First-principles data

With r2SCAN, we obtain for HgMg₃Li₄As₄ [P-43m] a total magnetic moment per atom of 0.0 μB/atom.
Calculations on Al₄InK₃Te₈ [Cc] with r2SCAN yield a total magnetic moment per atom of 0.0 μB/atom.
Calculations on tsumoite (BiTe) with PBE yield a total magnetic moment per atom of 0.0 μB/atom.
With PBE, we obtain for Nb₅Si₂B [Ima2] a total magnetic moment per atom of 0.0 μB/atom.
With r²SCAN+rVV10, we obtain for Be₂PtK [R-3m] a total magnetic moment per atom of 0.0 μB/atom.
With r2SCAN, we obtain for CrCsH₃ [P3₁21] a total magnetic moment per atom of 0.8 μB/atom.
Calculations on LuNiB2 [Pnma] with PBE yield a total magnetic moment per atom of 0.0 μB/atom.
With r2SCAN, we obtain for CuIn2 [Cmce] a total magnetic moment per atom of 0.0 μB/atom.
Calculations on Cd₂HgZrLi₂ [P4/mmm] with r2SCAN yield a total magnetic moment per atom of 0.0 μB/atom.
Calculations on OsRuO₂Br₄ [C2/m] with optB86b-vdW yield a total magnetic moment per atom of 0.0 μB/atom.
Calculations on ThNa₂Te₃ [C2/c] with r²SCAN+rVV10 yield a total magnetic moment per atom of 0.0 μB/atom.
With r²SCAN+rVV10, we obtain for Bi [I4₁/acd] a total magnetic moment per atom of 0.0 μB/atom.
Calculations on ZnSrB₂O₅ [Ima2] with PBE yield a total magnetic moment per atom of 0.0 μB/atom.
With PBE, we obtain for K2SbF5 [Cmcm] a total magnetic moment per atom of 0.0 μB/atom.
Calculations on Re₂BaO₈ [P-3m1] with r2SCAN yield a total magnetic moment per atom of 0.0 μB/atom.
With r²SCANh, we obtain for AlY₃O₆ [R-3] a total magnetic moment per atom of 0.0 μB/atom.
With optB86b-vdW, we obtain for AuCu₃Ag₂I₆ [P-4m2] a total magnetic moment per atom of 0.0 μB/atom.
Calculations on Mg₂FeC₆N₆ [P-31m] with r2SCAN yield a total magnetic moment per atom of 0.0 μB/atom.
With r2SCAN, we obtain for LiSbP2Se6 [P-31c] a total magnetic moment per atom of 0.0 μB/atom.
Calculations on USrON₂ [Imma] with r2SCAN yield a total magnetic moment per atom of 0.0 μB/atom.
Calculations on Mn₃B [Cmcm] with r2SCAN yield a total magnetic moment per atom of 0.0 μB/atom.
With r2SCAN, we obtain for beta1-ThK₂F₆ a total magnetic moment per atom of 0.0 μB/atom.
With r2SCAN, we obtain for TiScO₃ [R-3] (remark: the magnetic order is undecided) a total magnetic moment per atom of 0.2 μB/atom.
Calculations on In₃SbTe₂ [I4/mmm] with r²SCAN+rVV10 yield a total magnetic moment per atom of 0.0 μB/atom.
With r²SCANh, we obtain for K2LiLuP2 [P-4m2] a total magnetic moment per atom of 0.0 μB/atom.
With r2SCAN, we obtain for La2CrMoO6 [P21/c] a total magnetic moment per atom of 0.0 μB/atom.
Calculations on Zn₃NiCo₄Sc₂ [R-3m] with r2SCAN yield a total magnetic moment per atom of 0.0 μB/atom.
With r2SCAN, we obtain for Na5Li2Hg [P4/nmm] a total magnetic moment per atom of 0.0 μB/atom.
With r2SCAN, we obtain for Cs2Pb2Si4O11 [C2] a total magnetic moment per atom of 0.0 μB/atom.
With r²SCAN+U, we obtain for Li2NiFeO4 [P2/m] (remark: the magnetic order is undecided) a total magnetic moment per atom of 0.8 μB/atom.
With r²SCAN+rVV10, we obtain for Hg₂Ag₃Y₃ [P-62m] a total magnetic moment per atom of 0.0 μB/atom.
Calculations on TaCeBaKO₆ [F-43m] with r²SCAN+rVV10 yield a total magnetic moment per atom of 0.0 μB/atom.